First-principles data

According to PBEsol, TaNi2Zn (space group P4/mmm, no. 123) has a cell volume (Z = 1) of 50.69 Å³. At the r2SCAN+rVV10 level, GeSi2P4 (space group P-42m, no. 111) shows a cell volume (Z = 1) of 133.5 Å³. According to SevenNet-0 (machine-learned potential), CoRh4 (space group I4/m) has a cell volume of 136.4 Å³ and a number of formula units Z of 2. At the HSE06 level, SrAg2GaSi (space group C2, no. 5) shows a cell volume of 216.5 Å³, a number of formula units Z of 2 and a volume per atom of 21.65 Å³. At the HSE06 level, SrRhSn (space group P4/nmm, no. 129) shows a cell volume of 154.6 Å³, a number of formula units Z of 2 and a volume per atom of 25.76 Å³. According to r2SCAN+rVV10, InTe3 (space group Cmcm, no. 63) has a cell volume of 493.3 Å³ and a number of formula units Z of 4. According to rVV10, HfSnS2Se2 (space group P3m1, no. 156) has a cell volume of 150.4 Å³ and a number of atoms in the cell of 6. At the PBEsol level, Ga2AlInAs2Sb2 (space group C2/m, no. 12) shows a cell volume of 880.9 Å³, a number of formula units Z of 4 and a volume per atom of 27.53 Å³. At the HSE06 level, KY2CuS4 (space group Cmcm) shows a cell volume (Z = 4) of 731.5 Å³. According to PBE, La2SbO2 (space group Ibam, no. 72) has a cell volume of 952.0 Å³, a number of formula units Z of 8 and a volume per atom of 23.80 Å³. According to PBEsol, ZnHg2S3 (space group Cc) has a cell volume (Z = 4) of 555.9 Å³. At the r2SCAN level, BaSbAsBi (space group Cm, no. 8) shows a cell volume of 556.1 Å³ and a number of atoms in the cell of 16. At the PET-OMat-S (machine-learned potential) level, Sn4SiC3 (space group Pmm2, no. 25) shows a cell volume of 154.8 Å³, a number of atoms in the cell of 8 and a volume per atom of 19.35 Å³. At the PBEsol level, CaMgSi (space group Pnma, no. 62) shows a cell volume (Z = 4) of 267.9 Å³ and a volume per atom of 22.32 Å³. According to SevenNet-0+D3(BJ) (machine-learned potential), YCuS2 (space group P3m1, no. 156) has a cell volume of 78.89 Å³, a number of atoms in the cell of 4 and a volume per atom of 19.72 Å³. According to PET-OMat-S (machine-learned potential), B4SbAs2P (space group P-42m, no. 111) has a cell volume of 115.5 Å³ and a number of atoms in the cell of 8. According to rev-vdW-DF2, BaPdGeSi2 (space group I4mm, no. 107) has a cell volume of 210.8 Å³ and a number of atoms in the cell of 10. According to PBEsol, GaBP2 (space group P-4m2, no. 115) has a cell volume (Z = 1) of 61.80 Å³. At the r2SCAN+U level, MnCl3 (space group C2/m) shows a cell volume of 397.1 Å³ and a number of formula units Z of 4. According to r2SCAN, Cd5Be2Se2Te5 (space group R3m, no. 160) has a cell volume (hexagonal axes, 42 atoms) of 1255 Å³. At the r2SCAN level, Cu4NiS4 (space group I-42m) shows a cell volume (18 atoms) of 292.9 Å³. According to MEAM (force field), Ti (space group Im-3m, no. 229) has a cell volume of 34.84 Å³ and a number of atoms in the cell of 2. At the LDA level, CdHg2Zn2Se5 (space group I-4m2) shows a cell volume of 507.0 Å³ and a number of formula units Z of 2. According to bond-order (force field), wurtzite CdSe has a cell volume (4 atoms) of 110.5 Å³. According to MACE-MPA-0 (machine-learned potential), AlInSe2 (space group P4/mmm, no. 123) has a cell volume (4 atoms) of 93.81 Å³ and a volume per atom of 23.45 Å³. At the MACE-MPA-0 (machine-learned potential) level, trigonal kalsilite (KAlSiO4) shows a cell volume of 210.6 Å³, a number of formula units Z of 2 and a volume per atom of 15.04 Å³. According to PBEsol, cubic Laves phase YAl2 has a cell volume (Z = 8) of 476.0 Å³. According to PW91, Cs2Ga2SO3 (space group R-3m, no. 166) has a cell volume (hexagonal axes) of 549.0 Å³, a number of atoms in the cell of 24 and a volume per atom of 22.88 Å³. According to r2SCAN+rVV10, Y4Sb2AsTe (space group P2/m, no. 10) has a cell volume of 224.6 Å³, a number of formula units Z of 1 and a volume per atom of 28.07 Å³. At the MACE-MPA-0 (machine-learned potential) level, WCo2Al (space group Fm-3m, no. 225) shows a cell volume (Z = 4) of 200.4 Å³. At the PET-MAD-S 1.6 (machine-learned potential) level, CuAl (space group Pm-3m, no. 221) shows a cell volume (2 atoms) of 25.87 Å³. According to r2SCAN, rocksalt CsCl has a cell volume (8 atoms) of 342.5 Å³.